DFT (PBEsol) predicts that the (100) surface of HfTi2Ge2 (P4/mbm) (thickness t = 10.4 Å) has a γ_surf of 2.4 J m-2.
r²SCAN+rVV10 predicts that the (110) surface of Cu3AsS4 (P-43m) has a γ_surf of 0.1 J m-2.
HSE06 hybrid DFT gives the (010) surface of CuAlSeTe (Cc) (4.1 Å film) a γ_surf of 0.3 J m-2.
r2SCAN meta-GGA gives the (010) surface of ZnZrN2 (Pna21) a γ_surf of 1.6 J m-2.
r2SCAN meta-GGA gives the (112) surface of MnNiSn (Cmcm) a γ_surf of 1.2 J m-2.